First-principles data

r2SCAN+rVV10 run on K3Ag3As2 (R-3m) finished: closest Ag–As contact distance = 2.55 angstrom, closest K–As contact distance = 3.27 angstrom, shortest K–K distance = 3.77 angstrom
r2SCAN run on rhombohedral CoRh4Ge2 (R-3m, No. 166) finished: closest Rh–Ge contact distance = 2.48 angstrom, closest Co–Rh contact distance = 2.53 angstrom